Computed values

intermetallic Pd2Co3Pt2Ni [I-4m2] by r2SCAN => spin polarization around the Fermi energy -69.54 %, max. atomic spin moment m_s 2.251 μB